DFT results

Calculations on the (010) monoclinic La2MnNiO6 surface (10.8 Å film) with BEEF-vdW yield a maximum local spin moment of 2.827 Bohr magnetons.

With HSE06, we obtain for intermetallic Hf4NiCu (space group P4/mmm, no. 123) a lowest optical phonon frequency at Γ (imaginary shown as negative) of 49.48 cm-1.

With rVV10, we obtain for Mn2Mo3O8 (space group P63mc) a net spin moment of 0.00 μB/atom.

Calculations on amorphous boron magnesium oxynitride (B0.53Mg0.47O0.568N0.465) with r²SCAN+rVV10 (remark: a learned potential made the glass) yield a c_v (harmonic, 500 K) of 1.20 kJ/(kg K) and a c_v (harmonic, 600 K) of 1.28 kJ/(kg K).

Calculations on Cs4TeS (space group I-4m2, no. 119) with HSE06 yield a calculated band gap E_g of 1.72 eV.

Calculations on a substitutional In impurity at the Zn site in intermetallic TaNi9Zn2 (space group P4/mmm, no. 123) (1 in 8) with r2SCAN yield a DOS within ~0.4 eV of E_F of 0.659 states/eV per atom, a spin polarization ratio near the Fermi energy of -45.78 %, a total spin moment per cell of 8.156 Bohr magnetons and a maximum local spin moment of 0.513 Bohr magnetons.

Calculations on intermetallic NiPd2Zn4 (space group I4/mmm, no. 139) with r2SCAN yield a heat of formation of -0.36 eV per atom.

With PET-OMat-S (machine-learned potential), we obtain for TiIrCoGe (space group I-4m2) a bulk modulus of 209 GPa.